DFT results

At the r²SCAN level, tetragonal Cu16Zn8Ge7TeS32 (P-4) shows a cell volume V (Z = 1) of 1203 Å³.
According to r2SCAN+rVV10, rhombohedral MgGe3Te4 (R-3m) has a cell volume V (hexagonal axes) of 631.9 Å³, a number of formula units Z of 3 and a volume per atom of 26.33 Å³.
According to PBE, K2Te (Fm-3m) has a cell volume V (12 atoms) of 558.9 Å³.
At the PET-MAD-S 1.6 (machine-learned potential) level, trigonal Sc2InN3 (P-3m1) shows a cell volume V of 70.17 Å³ and a number of formula units Z of 1.
At the r2SCAN+rVV10 level, tetragonal TiW2O (P4/nmm) shows a cell volume V of 102.8 Å³ and a number of formula units Z of 2.
At the r²SCAN level, ZnBC (P-6m2) shows a cell volume V of 31.98 Å³ and a number of formula units Z of 1.
At the BLYP level, cubic TiRh3 (Pm-3m) shows a cell volume V of 59.68 Å³, a number of atoms in the cell of 4 and a volume per atom of 14.92 Å³.
At the r²SCAN level, cubic CuCr4RhSe8 (F-43m) shows a cell volume V of 1133 Å³ and a number of formula units Z of 4.
At the rMS-RPBEl level, CoNiB2 (Amm2) shows a cell volume V (8 atoms) of 62.50 Å³.
At the LC-ωPBE+SOC level, rhombohedral Li2CaPbBr6 (R3) shows a cell volume V (hexagonal axes, Z = 3) of 854.2 Å³.
At the r2SCAN+rVV10 level, Bi2InTe3 (I4/mmm) shows a cell volume V (Z = 2) of 387.2 Å³.
According to OFR2, tetragonal Ti2AgH2 (I4/mmm) has a cell volume V (Z = 2) of 108.3 Å³.
According to r²SCAN, tetragonal LaPd4Zn8 (I4/mmm) has a cell volume V (26 atoms) of 419.6 Å³.
At the PET-OMat-S (machine-learned potential) level, Cd3ZnSSe3 (Pm) shows a cell volume V of 218.4 Å³ and a number of atoms in the cell of 8.
According to r2SCAN+rVV10, triclinic Ba6(S3)(SH)2SF6 (P1) has a cell volume V of 425.6 Å³, a number of atoms in the cell of 20 and a volume per atom of 21.28 Å³.
According to r²SCAN, monoclinic ordered In0.8Ga0.2P (C2) has a cell volume V (40 atoms) of 982.4 Å³.